| compound | space group | method | N(E_F) [per eV per atom] |
|---|---|---|---|
| Nb5Ru6Zn | Cmmm | r2SCAN meta-GGA | 0.86 |
| Ag2PtSc8 | C2/m | r2SCAN meta-GGA | 0.45 |
| ZnPt4Pd4 | I4/mmm | r2SCAN meta-GGA | 1.12 |
| Cu9Sc2La | P63/mmc | r2SCAN meta-GGA | 0.70 |
| Sn2La5As | I4/mcm | r2SCAN meta-GGA | 0.82 |
| Al2Pt4La3 | C2/m | r2SCAN meta-GGA | 0.61 |
| AlAuZr | P-62m | r2SCAN meta-GGA | 0.28 |
| Hf3PuCe2N6 | C2/m | r2SCAN meta-GGA | 0.58 |
| ThCr2Si2-type Co2BaAs2 | - | r2SCAN meta-GGA | 0.59 |
| Ti2RhAl | F-43m | r2SCAN meta-GGA | 0.75 |
| Sn3PtK | I4mm | r2SCAN meta-GGA | 0.42 |
| Pt6RhNb2 | C2/m | r2SCAN meta-GGA | 0.51 |
| Ru2TmSi2 | I4/mmm | r2SCAN meta-GGA | 0.43 |
| Zr6C2N | P-31m | r2SCAN meta-GGA | 0.68 |
| thorium monotelluride | Pm-3m | r2SCAN+rVV10 | 0.42 |
| HoPtSn | P-62m | r2SCAN meta-GGA | 0.28 |
| Ti2Hf3Sb3 | P63/mcm | r2SCAN meta-GGA | 0.80 |
| Ni2Y2La | C2/c | r2SCAN meta-GGA | 0.75 |
| PtPd3Sc | C2/m | r2SCAN meta-GGA | 0.55 |
| Ga4Cu3NiLa2 | P-4m2 | r2SCAN meta-GGA | 0.72 |
| Ba6AsTe2Cl3 | C2/m | r2SCAN+rVV10 | 0.36 |
| GaCr4GeN2 | P-6m2 | r2SCAN meta-GGA | 0.53 |
| LaPdCu4 | P-6m2 | r2SCAN meta-GGA | 0.47 |
| Rh4TiSr2As3 | P-4m2 | r2SCAN meta-GGA | 0.53 |
| Al3Ga4MgSr2 | P-4m2 | r2SCAN meta-GGA | 0.22 |
| Al3ZnNi6 | P21/m | r2SCAN meta-GGA | 0.45 |
| Y2CuSi3 | Imm2 | r2SCAN meta-GGA | 0.32 |
| Pd5MgCa4 | P4/mmm | r2SCAN meta-GGA | 0.34 |
| AlIn2Y6 | P-62m | r2SCAN meta-GGA | 0.65 |
| Ga2Pd3La2 | Cmcm | r2SCAN meta-GGA | 0.56 |
| Y3Au2Ga3 | Cmcm | r2SCAN meta-GGA | 0.42 |
| Au6Cu6Sc | Immm | r2SCAN meta-GGA | 0.36 |